Simulation summary

Calculations on Ba24PoTe15O72 in P3m1 with r²SCAN yield a crystal density of 6.33 g/cc, a signed distance to the hull of all other phases (positive above) of 3 meV/atom and a cohesive energy of 4.72 eV/atom. Calculations on Sr2PbTiO6 in P2_1/c with r²SCAN yield a crystal density of 6.59 g/cc, a signed distance to the hull of all other phases (positive above) of 33 meV/atom and a cohesive energy of 5.47 eV/atom. With HSE06, we obtain for Sc4SiN3 in C2/m a crystal density of 3.93 g/cc and a signed distance to the hull of all other phases (positive above) of 114 meV/atom. With r²SCAN, we obtain for Ni63B37 metallic glass (remark: a learned potential made the glass) a volumetric mass density of 7.74 g/cc. With r2SCAN+rVV10, we obtain for amorphous Si90Sr10 oxide (remark: a learned potential made the glass) a mass per unit volume of 2.450 g/cc, a Young's modulus E of 64.396 GPa, an average number of nearest neighbors per cation of 4.159, a bond length (mean) of 1.753 angstrom and a formation energy E_f of -2.999 eV/atom. Calculations on Zr5C4 in R-3m with r²SCAN yield a crystal density of 6.39 g/cc, a signed distance to the hull of all other phases (positive above) of 51 meV/atom, a cohesive energy of 7.45 eV/atom and a total DOS at the Fermi energy of 0.36 per eV per atom. With r2SCAN+rVV10, we obtain for a-P13Te76Se11 (remark: a learned potential made the glass) a mass per unit volume of 5.358 g/cc, a Young's modulus E of 19.279 GPa, an average coordination number of 2.320, a bond length (mean) of 2.701 angstrom and a formation energy E_f of 0.125 eV/atom. With r2SCAN+rVV10, we obtain for amorphous Si54Al28Ge18 oxide (remark: a learned potential made the glass) a mass per unit volume of 2.688 g/cc, a Young's modulus E of 70.642 GPa, an average number of nearest neighbors per cation of 4.052, a bond length (mean) of 1.685 angstrom and a formation energy E_f of -2.761 eV/atom. With r2SCAN+rVV10, we obtain for MoO2F in P4/mmm a crystal density of 4.27 g/cc, a signed distance to the hull of all other phases (positive above) of 104 meV/atom, a cohesive energy of 5.41 eV/atom and a total DOS at the Fermi energy of 0.17 per eV per atom. With r²SCAN, we obtain for cubic perovskite BaSnO3 a crystal density of 7.16 g/cc, a signed distance to the hull of all other phases (positive above) of -36 meV/atom and a cohesive energy of 5.23 eV/atom. Measurements on BaSnO3 (Pm-3m) find a density of 7.24 g/cm³ (cubic, 298 K). With r²SCAN, we obtain for MgBe3O4 in Cc a crystal density of 3.06 g/cc, a signed distance to the hull of all other phases (positive above) of 82 meV/atom and a cohesive energy of 5.95 eV/atom. Calculations on V2MoO8 in C2/m with r²SCAN yield a crystal density of 3.94 g/cc, a signed distance to the hull of all other phases (positive above) of 72 meV/atom and a cohesive energy of 5.68 eV/atom.